ScTe3 [No. 164] | a learned potential, on a structure that the potential relaxed and DFT didn't | MLIP-relaxed volume (no DFT relaxation): 30.21 A^3/atom | formation energy from a machine-learning potential on its own relaxed structure without DFT relaxation: -0.765 eV per atom | MLIP energy above competing phases (MLIP-relaxed structure, no DFT relaxation): 118 meV atom⁻¹